Simulation summary

Formula	Symmetry	Functional	Result
Ag5AuSe4	C2/m, No. 12	r2SCAN meta-GGA	closest Au–Se contact distance 2.56 Å; closest Ag–Se contact distance 2.64 Å
PdTeS	P3m1, No. 156	r2SCAN+rVV10	closest Pd–S contact distance 2.50 Å; closest Pd–Te contact distance 2.64 Å